Calculations on LiSmP4O12 in C2/c with r2SCAN meta-GGA yield a highest principal lattice thermal conductivity (LTC) at 300 K from an r2SCAN phonon BTE calculation of 3.57 W/mK, a thermal-conductivity-weighted median phonon mean free path at 300 K from r2SCAN BTE calculations of 35.3 nm, a κL (avg., isotopically pure, 300 K, r2SCAN-BTE) of 3.25 W/mK and a τ_4ph⁻¹/τ_tot⁻¹ for heat-carrying modes (r2SCAN-BTE, T = 300 K) of 13 %.
With r2SCAN meta-GGA, we obtain for GaRhO3 in P63/mmc (temperature: 300) a highest principal lattice thermal conductivity (LTC) at 300 K from an r2SCAN phonon BTE calculation of 78.60 W/mK, a κL (avg., isotopically pure, 300 K, r2SCAN-BTE) of 67.70 W/mK, a τ_4ph⁻¹/τ_tot⁻¹ for heat-carrying modes (r2SCAN-BTE, T = 300 K) of 6 % and a thermal-conductivity-weighted median phonon mean free path at 300 K from r2SCAN BTE calculations of 174.2 nm.
With r2SCAN meta-GGA, we obtain for monoclinic Cs3CuTiS4 in P2/c, no. 13 (temperature: 300) a highest principal lattice thermal conductivity (LTC) at 300 K from an r2SCAN phonon BTE calculation of 0.68 W/mK, a 300 K lattice thermal conductivity (LTC) in the lowest-κ direction from r2SCAN Boltzmann transport calculations of 0.25 W/mK, a max-to-min anisotropy ratio of the phonon thermal conductivity at 300 K from r²SCAN BTE calculations of 2.69, a κL (avg., isotopically pure, 300 K, r2SCAN-BTE) of 0.44 W/mK, a mean relative phonon linewidth at 300 K (r2SCAN) of 4.9 % and a proportion of the phonon thermal conductivity due to interband tunnelling at 300 K in r2SCAN of 25 %.
With r²SCAN+rVV10, we obtain for TlLa2CuSe4 in Cmcm (temperature: 300) a highest principal lattice thermal conductivity (LTC) at 300 K from an r2SCAN phonon BTE calculation of 0.69 W/mK, a 300 K lattice thermal conductivity (LTC) in the lowest-κ direction from r2SCAN Boltzmann transport calculations of 0.37 W/mK, a max-to-min anisotropy ratio of the phonon thermal conductivity at 300 K from r²SCAN BTE calculations of 1.88, a κL (avg., isotopically pure, 300 K, r2SCAN-BTE) of 0.59 W/mK, a mean relative phonon linewidth at 300 K (dispersion-corrected r2SCAN) of 7.9 % and a proportion of κ_lat due to interband phonon tunnelling at 300 K (r2SCAN with vdW interactions) of 27 %.
With r2SCAN meta-GGA, we obtain for orthorhombic CsTaWO6 in Ima2, no. 46 (temperature: 300) a highest principal lattice thermal conductivity (LTC) at 300 K from an r2SCAN phonon BTE calculation of 3.35 W/mK, a κL (avg., isotopically pure, 300 K, r2SCAN-BTE) of 3.18 W/mK, a τ_4ph⁻¹/τ_tot⁻¹ for heat-carrying modes (r2SCAN-BTE, T = 300 K) of 16 % and a thermal-conductivity-weighted median phonon mean free path at 300 K from r2SCAN BTE calculations of 7.5 nm.
Calculations on ZnTiN2 in Pna21 with r2SCAN meta-GGA yield a highest principal lattice thermal conductivity (LTC) at 300 K from an r2SCAN phonon BTE calculation of 25.03 W/mK, a thermal-conductivity-weighted median phonon mean free path at 300 K from r2SCAN BTE calculations of 183.4 nm, a κL (avg., isotopically pure, 300 K, r2SCAN-BTE) of 25.58 W/mK and a τ_4ph⁻¹/τ_tot⁻¹ for heat-carrying modes (r2SCAN-BTE, T = 300 K) of 4 %.
Calculations on trigonal SrBe2As2 in P-3m1, no. 164 (temperature: 300, grain: 50) with r²SCAN+rVV10 yield a highest principal lattice thermal conductivity (LTC) at 300 K from an r2SCAN phonon BTE calculation of 25.45 W/mK, a κL (avg., isotopically pure, 300 K, r2SCAN-BTE) of 22.22 W/mK, a τ_4ph⁻¹/τ_tot⁻¹ for heat-carrying modes (r2SCAN-BTE, T = 300 K) of 16 %, a thermal-conductivity-weighted median phonon mean free path at 300 K from r2SCAN BTE calculations of 51.7 nm and a r²SCAN+vdW ratio κph(50 nm grains)/κph(bulk) at 300 K of 48 %.
Calculations on tetragonal RbAsO2 in I-4, no. 82 (temperature: 300) with r2SCAN meta-GGA yield a highest principal lattice thermal conductivity (LTC) at 300 K from an r2SCAN phonon BTE calculation of 0.63 W/mK, a 300 K lattice thermal conductivity (LTC) in the lowest-κ direction from r2SCAN Boltzmann transport calculations of 0.62 W/mK, a max-to-min anisotropy ratio of the phonon thermal conductivity at 300 K from r²SCAN BTE calculations of 1.01 and a κL (avg., isotopically pure, 300 K, r2SCAN-BTE) of 0.63 W/mK.